First-principles data

Calculations on a random alloy of Al0.867V0.133Sb [F-43m] with r2SCAN+rVV10 yield an average magnitude of the local V spin moment (atomic spheres) of 2.07 μB.
With r2SCAN meta-GGA, we obtain for a disordered solid solution of Cu2Hg0.5Fe0.5SiS4 [#31] an average magnitude of the local Fe spin moment (atomic spheres) of 3.23 μB.
Calculations on a random alloy of Ti0.5In1.5O3 [C2/c] with r2SCAN+U yield an average magnitude of the local Ti spin moment (atomic spheres) of 0.57 μB.
Calculations on a disordered solid solution of BixEu1−xVO4 (x = 0.25) [#141] with r2SCAN meta-GGA yield an average magnitude of the local Eu spin moment (atomic spheres) of 5.94 μB.
With r2SCAN+U, we obtain for a disordered solid solution of Sr3V0.25Ti1.75O7 [#139] an average magnitude of the local V spin moment (atomic spheres) of 0.75 μB.
Calculations on a disordered solid solution of GdNixFe1−xO3 (x = 0.5) [#62] with r2SCAN+U yield an average magnitude of the local Gd spin moment (atomic spheres) of 6.86 μB, an average magnitude of the local Fe spin moment (atomic spheres) of 3.81 μB, an average magnitude of the local Ni spin moment (atomic spheres) of 1.39 μB and an average magnitude of the local O spin moment (atomic spheres) of 0.07 μB.
Calculations on a random alloy of Ru0.75Cr0.25Si [P213] with r2SCAN meta-GGA yield an average magnitude of the local Ru spin moment (atomic spheres) of 0.05 μB and an average magnitude of the local Cr spin moment (atomic spheres) of 2.00 μB.